Compound, Symmetry, Method, Result
MgZrZn2, P4/mmm, hybrid DFT (HSE06), DOS near EF (about ±0.2 eV) 0.428 states/eV per atom; mean magnitude of the group velocity on the Fermi surface 5.533 10⁵ m/s
Ca2Zn3Al4Sn, P-4m2, DFT (r2SCAN), electric field gradient Vzz at Ca 1.37 ×10²¹ V/m²; asymmetry parameter η of the Ca EFG tensor 0.36; absolute value of the nuclear quadrupole coupling constant of calcium 1.36 MHz; highest pure quadrupole resonance frequency of calcium 0.287 MHz; electric field gradient Vzz at Sn -7.86 ×10²¹ V/m²; asymmetry parameter η of the Sn EFG tensor 0.00